half-Heusler TiCoAs; LDA; Hill-averaged Poisson ratio 0.277; speed of sound (longitudinal, polycrystalline) 6.737 km/s; isotropic aggregate VS 3.745 km/s; ΘD (elastic) 517.3 K
intermetallic VPtGa (space group F-43m, cubic); vdW-DF3-opt1; Hill-averaged Poisson ratio 0.353; speed of sound (longitudinal, polycrystalline) 4.826 km/s; isotropic aggregate VS 2.299 km/s; ΘD (elastic) 302.3 K